DFT results

- copper niobium sulfide CuNb2S4 (P3m1): r2SCAN+rVV10 formation energy -1.11 eV per atom
- defect stannite zinc indium selenide: r2SCAN+rVV10 formation energy -0.74 eV per atom
- rubidium silver osmium bromide RbAg2OsBr8 (P-1): r2SCAN+rVV10 formation energy -0.57 eV per atom
- lanthanum lead nitride La3PbN2 (I4/mmm): HSE06 (remark: doubtful: it includes the strain energy of another functional's geometry) formation energy -1.18 eV per atom
- europium magnesium hydride EuMg2H6 (P4/mmm): r²SCAN formation energy -0.42 eV per atom
- intermetallic YHfZr2 (Cmmm): PET-MAD-S 1.6 (machine-learned potential) formation energy 0.13 eV per atom
- intermetallic Sc2RuMg2 (I4/mmm): r2SCAN+SOC formation energy -0.36 eV per atom
- Sr2Ga2TaSbO10 (P-1): r²SCAN formation energy -2.61 eV per atom
- potassium magnesium manganese oxide KMg4Mn6O15 (Im-3m): r2SCAN+U formation energy -2.34 eV per atom
- CaCuGe2O6 (C2/c): r2SCAN+U formation energy -2.01 eV per atom
- calcium gold phosphide Ca2AuP (Cmcm): SCAN (remark: doubtful: it includes the strain energy of another functional's geometry) formation energy -1.01 eV per atom
- InGaSb2 (Cmmm): HSE06 (remark: doubtful: it includes the strain energy of another functional's geometry) formation energy 0.15 eV per atom
- intermetallic BaIrCuZn (R3m): HSE06 formation energy -0.20 eV per atom
- cesium lutetium indium fluoride CsLuInF7 (Amm2): SevenNet-0 (machine-learned potential) formation energy -3.25 eV per atom
- iron boride Fe3B4 (Immm): r²SCAN formation energy -0.15 eV per atom
- silver aluminum thallium sulfide Ag2AlTlS4 (I-4): PET-OMat-S (machine-learned potential) formation energy -0.46 eV per atom
- calcium silver germanide CaAg2Ge2 (I4/mmm): r²SCAN formation energy -0.32 eV per atom
- ordered Ga0.8Al0.2As (Cm): r2SCAN+D3(BJ) (remark: doubtful: it includes the strain energy of another functional's geometry) formation energy -0.47 eV per atom
- intermetallic Pt10Au3Zn3 (C2/m): r²SCAN formation energy -0.25 eV per atom
- chalcopyrite AgGaS2 (I-42d): r²SCAN formation energy -0.64 eV per atom [expt.: formation enthalpy = -302.8 kJ/mol, or -0.7846 eV/atom (298 K, EMF)]
- niobium vanadium germanide Nb4VGe3 (I4/mcm): r²SCAN formation energy -0.55 eV per atom
- Sr2Rh5B4 (Fmmm): r²SCAN formation energy -0.64 eV per atom
- intermetallic TiCuGaAl (Pmmm): r²SCAN formation energy -0.41 eV per atom
- AlBPN (R3m): HSE06 formation energy -0.83 eV per atom
- intermetallic Y2PtAg (Amm2): HSE06 formation energy -0.86 eV per atom
- Rb2GeSi3O9 (P63/m): r²SCAN formation energy -2.65 eV per atom
- thallium iron vanadium sulfide TlFeVS3 (P21/m): r²SCAN formation energy -0.83 eV per atom
- intermetallic Ta2MoPd (Fm-3m): HSE06 (remark: doubtful: it includes the strain energy of another functional's geometry) formation energy -0.17 eV per atom
- intermetallic Hf12In3Bi (P4/mmm): r²SCAN formation energy -0.15 eV per atom
- intermetallic SrY2Sn2 (P4/mbm): r²SCAN formation energy -0.65 eV per atom
- ordered Rb0.8Na0.2I (R-3m): r2SCAN+rVV10 formation energy -1.65 eV per atom
- rubidium scandium protactinium sulfide Rb2Sc2PaS6 (C2/m): r2SCAN+rVV10 formation energy -2.00 eV per atom